DFT results

r²SCAN+rVV10 predicts that Cu2TaNbSe4 (space group No. 156) has a crystallographic density Dx of 8.03 g/cc, an energy relative to the most stable decomposition products of 79 meV/atom and a cohesive energy per atom of 4.93 eV atom⁻¹.

DFT-r2SCAN predicts that YPdSn (space group P-6m2) has a crystallographic density Dx of 7.80 g/cc, a cohesive energy per atom of 4.77 eV atom⁻¹ and a density of states at the Fermi energy of 0.444 per eV per atom.

DFT-r2SCAN gives CsSnH3 (space group No. 160) a crystallographic density Dx of 3.69 g/cc, an energy relative to the most stable decomposition products of 53 meV/atom and a cohesive energy per atom of 2.31 eV atom⁻¹.

DFT-r2SCAN gives NbP3O10 (space group No. 14) a crystallographic density Dx of 2.75 g/cc, an energy relative to the most stable decomposition products of 22 meV/atom and a cohesive energy per atom of 5.61 eV atom⁻¹.

r²SCAN+rVV10 predicts that B19 TiAu martensite has a crystallographic density Dx of 12.21 g/cc, an energy relative to the most stable decomposition products of -20 meV/atom, a cohesive energy per atom of 4.84 eV atom⁻¹ and a density of states at the Fermi energy of 0.76 per eV per atom.

DFT-r2SCAN predicts that K3NbH6 (space group No. 14) has a crystallographic density Dx of 2.06 g/cc, an energy relative to the most stable decomposition products of 133 meV/atom and a cohesive energy per atom of 2.45 eV atom⁻¹.

DFT-r2SCAN predicts that IrGa3 (space group No. 136) has a crystallographic density Dx of 9.49 g/cc and a cohesive energy per atom of 4.29 eV atom⁻¹.

DFT-r2SCAN gives Rb3Ta3O6(BO3)2 (space group No. 189) a crystallographic density Dx of 6.29 g/cc, an energy relative to the most stable decomposition products of -26 meV/atom and a cohesive energy per atom of 6.48 eV atom⁻¹.

DFT-PBE gives LaOsB (space group P4/nmm) a crystallographic density Dx of 8.75 g/cc, an energy relative to the most stable decomposition products of 121 meV/atom, a cohesive energy per atom of 6.55 eV atom⁻¹ and a density of states at the Fermi energy of 1.06 per eV per atom.

DFT-r2SCAN gives Rb2ReF6 (space group No. 225) a crystallographic density Dx of 4.83 g/cc, an energy relative to the most stable decomposition products of 28 meV/atom and a cohesive energy per atom of 4.35 eV atom⁻¹.

r²SCAN+rVV10 predicts that LiMgPtIn (space group No. 216) has a crystallographic density Dx of 8.54 g/cc, an energy relative to the most stable decomposition products of -47 meV/atom, a cohesive energy per atom of 3.73 eV atom⁻¹ and a density of states at the Fermi energy of 0.30 per eV per atom.

DFT-PBE gives Cs4MgBiP (space group No. 160) a crystallographic density Dx of 3.51 g/cc and a cohesive energy per atom of 1.83 eV atom⁻¹.